Simulation summary

Compound & Symmetry & System & Theory & Vacuum work function [eV] \\
\hline
Al2 Bi1 O8 Sb1(100) surface & Cmmm, orthorhombic & 9.6 Å thick & DFT-r2SCAN & 7.05 \\